Q: What does r2SCAN give for CaLa3Zn4 (#123)?
A: The logarithmic derivative of the magnetic moment with respect to volume is 1.47 and the bulk modulus (K) is 46.0 GPa.

Q: What does LDA give for Li4IClBr2 (I-4)?
A: The average high-frequency dielectric constant is 2.906, the long-wavelength refractive index n_∞ averaged over polarisation directions is 1.705 and the refractive index difference n_e − n_o is 0.001.

Q: What does r2SCAN give for Li5MgB5 (#187)?
A: The magnetic moment per atom is 0.00 μB per atom.

Task: estimate the HISS result for ZrTiNb2N2 (Pm).
Answer: calculated band-gap energy 0.00 eV

Q: What does r2SCAN+rVV10 with HSE06 band edges give for Nb on Sn's site in 4H-SnS2 (P63mc) (in the growth that favours it most)?
A: The energy of formation for net charge +1 with the electron chemical potential at the VBM is -0.30 eV, the energy of formation for net charge 0 with the electron chemical potential at the VBM is 0.92 eV and the energy of formation for net charge -1 with the electron chemical potential at the VBM is 2.98 eV.

Task: estimate the r2SCAN shifted to the HSE06 gap result for SrIr4Ga2Ge4 (I-42m).
Answer: calculated optical absorption onset relative to E_g 0.40 eV, E_onset (direct absorption, α = 10/μm) 1.14 eV, direct optical absorption coefficient α at λ = 589 nm 25 per μm and ideal solar cell efficiency η (thickness L = 0.5 μm, direct absorption) 6.5 %

Task: estimate the r2SCAN result for HoMgIn (P-62m).
Answer: worst-axis resistivity scaling figure of merit ρ_0 × λ 107 ×10⁻¹⁶ Ω m²

Q: What does r2SCAN+U shifted to the HSE06 gap give for CaLa2MoO6 (#14)?
A: The n(589 nm) at 7° from the a axis is 2.23, the b-axis refractive index at 589 nm is 2.28 and the RI at 589 nm (close to the ab-plane normal) is 2.32.

Task: estimate the r2SCAN+U result for NiIrAsO6 (#163).
Answer: free-carrier plasma frequency 1.15 eV, rms band velocity at the Fermi level 2.00 ×10⁵ m/s, product of electrical resistivity ρ and carrier mean free path λ 81.2 ×10⁻¹⁶ Ω m², lowest plasma frequency ω_p 0.47 eV, largest intraband plasma frequency 1.37 eV and ρλ product along the best axis 58.6 ×10⁻¹⁶ Ω m²

Task: estimate the r2SCAN+rVV10 result for γ-Mg2GeO4 (110)/orthorhombic perovskite KNbO3 (010).
Answer: W_sep 2.98 J/m², shortest nearest-neighbour distance across the interface 1.79 Å and interface dipole barrier 0.993 eV

Q: What does r2SCAN+rVV10 give for tetragonal NbP (001)/face-centered cubic Pd (111)?
A: The shortest nearest-neighbour distance across the interface is 2.55 Å.

Task: estimate the r2SCAN+rVV10 result for Ba3SeS2 (Immm).
Answer: m_e*[010] 0.41 mₑ, m_e*[100] 0.45 mₑ and effective mass of electrons along the crystallographic c axis 0.45 mₑ

Task: estimate the r2SCAN+rVV10 result for face-centered cubic Au (100)/bixbyite Dy2O3 (110).
Answer: shortest nearest-neighbour distance across the interface 2.19 Å and interface dipole barrier 1.49 eV

Task: estimate the r2SCAN+U+rVV10 result for Mn23O42(AsO4)2 (#148).
Answer: V/N 12.4 Å3/atom

Q: What does r2SCAN give for Mn3Rh5B2 (#127)?
A: The N(E_F) is 0.40 per eV per atom.

Task: estimate the r2SCAN result for CaPd2PtB (#123).
Answer: absolute value of the nuclear quadrupole coupling constant of palladium 94.6 MHz, highest zero-field quadrupole resonance frequency of the Pd nuclei 26.2 MHz, boron electric field gradient (V_zz) -0.68 ×10²¹ V/m², B quadrupolar asymmetry parameter η_Q 0.00, absolute value of the nuclear quadrupole coupling constant of boron 0.669 MHz and highest zero-field quadrupole resonance frequency of the B nuclei 0.335 MHz